DFT results

* YMo₂B₆ (P6/mmm), in the YNb₂B₆ lattice: optB86b-vdW calculated bandgap 0.0 eV
* Sc₅MgIn₂ (P4/mmm): r2SCAN meta-GGA B0 63 GPa
* C₇H₅N₃O (P2₁/c): r2SCAN+rVV10 average Bader volume of C 9.4 Å^3, average Bader volume of H 5.1 Å^3, average Bader volume of O 16.0 Å^3, average Bader volume of N 16.6 Å^3
* Ta₆MnFe₁₇Ga₈ (I4mm): r2SCAN meta-GGA shear elastic modulus 93 GPa, elastic modulus (E) 233 GPa